Computed values

We ran TASK on KCuH2 (C2/m) (+2% uniaxial strain along [001]) and found that its calculated energy gap is 2.41 eV.

We ran r²SCAN with HSE06 band edges on Ga vacancy in SrLaGa3O7 (Cmm2) (site 4e at 0 0.36 0.54) and found that its (−/0) thermodynamic transition level above the valence band edge is 2.12 eV, its (−/0) thermodynamic transition level below the conduction band edge is 2.93 eV, its (2−/−) thermodynamic transition level above the valence band edge is 2.41 eV, its (2−/−) thermodynamic transition level below the conduction band edge is 2.64 eV, its (3−/2−) thermodynamic transition level above the valence band edge is 2.53 eV and its (3−/2−) thermodynamic transition level below the conduction band edge is 2.51 eV.

We ran r²SCAN+SOC on the BaAgSeF(100) surface (P4/nmm) (film 6.5 angstroms in thickness) (remark: doubtful: it includes the strain energy of another functional's geometry) and found that its surface energy per unit area is 0.66 J m⁻².

When RaN2 (C2/c) is calculated with r²SCAN, the cell volume per atom is 20.3 Å³ per atom.

When AgAuZn5 (Imma) is calculated with r²SCAN, the density of states at the Fermi level is 0.23 per eV per atom.

We ran r²SCAN+rVV10 and r²SCAN on MgIn2Te4 (I-4) and found that its Froehlich coupling parameter of the electron polaron is 0.383, its electron polaron binding energy is 8.4 meV, its electron-polaron mass m_pol is 0.19 m_e, its Fröhlich coupling constant α for holes is 0.718, its Eb (hole polaron) is 16 meV and its h⁺ polaron eff. mass is 0.69 m_e.

When Tl2Cu2AuBr6 (P-1) is calculated with r²SCAN+rVV10, the net magnetic moment μ is 0.00 Bohr magnetons per atom.

When Cu2ZnMnIn2O6 (Pm) (start: HSE06) is calculated with spin-polarised G0W0@HSE06, the energy of the lowest unoccupied d state relative to the CBM (G0W0 on HSE06) is 4.22 eV.

We ran r²SCAN on CuCr2S4 (Pnma) and found that its calculated energy gap is 0.00 eV. As measured, CuCr2S4 (spinel, Fd-3m) has a band gap of 0 eV (metallic, no gap).

When InOF (Fddd) (start: r²SCAN) is calculated with G0W0@r²SCAN, the minimum over k of Ec(k) − Ev(k) in r2SCAN-based G0W0 is 3.75 eV and the r2SCAN-based G0W0 direct–fundamental gap difference is 0.00 eV.

We ran r²SCAN+rVV10 on YPSe2S2 (P-1) and found that its band gap pressure coefficient is -134 meV/GPa, its calculated ∂Eg/∂(ln V) is 2.74 eV, its calculated derivative of the smallest direct gap with respect to ln V is 2.72 eV and its bulk modulus is 20.4 GPa.

When KBaSeI (P4/mmm) is calculated with LDA, the cell volume per atom is 36.4 Å³ per atom.

We ran r²SCAN on KCrSnS4 (Pm) (at 600 kelvin) and found that its median velocity of phonons carrying heat along the best-conducting direction is 2.4 km/s and its median relaxation time τ of the heat carriers in the direction of maximum thermal conductivity is 2.5 ps.

We ran r²SCAN on the Be2Ge2As3P(11-1) surface (C2) (GeAs-terminated, with BeAs beneath, from the bulk band edges) and found that its surface electron affinity χ is 4.35 eV.

When the Cu 2p core level of Cu2Ga2SeS3 (C2) (reference: copper, in space group 225) is calculated with r²SCAN, the BE relative to the VBM is 932.38 eV, the chemical shift of the core level is -0.32 eV, the initial-state core-level shift is -1.36 eV and the final-state contribution to the core-level shift is 1.05 eV.

When Y8MnFe4Sc2GaO24 (P21/c) is calculated with r²SCAN (remark: not an altermagnet), the degree of spin polarisation of a current flowing in the best direction is 0.00 %, the maximal altermagnetic spin-splitting energy is 0.00 eV and the mean altermagnetic band splitting is 0.000 eV.